Simulation summary

We ran r2SCAN with spin-orbit coupling, by independent particles and with the shift to HSE06's gap, where absorption reaches 1 per μm on Hg6(PF6)Te4F3 (R3) (gap: HSE06, wavelength: 589, thickness: 500) and found that its optical absorption edge (taken at α = 1 μm⁻¹, SOC included) is 3.68 eV.